Computed values

Cd3 S2 Se1 (R3m) by PBEsol -> unit cell volume (hexagonal axes, 18 atoms) 464.5 Å³
Au3 Mg5 (Cmmm) by PBEsol -> cell volume V 289.4 Å³, number of formula units Z 2
P2 S3 (P2₁/m) by rev-vdW-DF2 -> unit-cell volume 200.2 Å³, number of formula units Z 2, volume per atom 20.02 Å³
CaYMgAl (P4mm) by r2SCAN -> cell volume 107.0 Å³, number of atoms in the cell 4, volume per atom 26.74 Å³
Cs1 Lu7 Se11 (Cmce) by LAK -> cell volume 4472 Å³, number of formula units Z 8, volume per atom 29.42 Å³
Co1 Te1 (P6₃/mmc) by PBE -> volume of the conventional unit cell (Z = 2) 70.10 Å³
SrGaH5 (P21) by r2SCAN -> unit cell volume 147.3 Å³, number of formula units Z 2
Ag2 Mn1 Sn2 (Imma) by PBE -> volume of the unit cell 424.8 Å³, number of formula units Z 4, volume per atom 21.24 Å³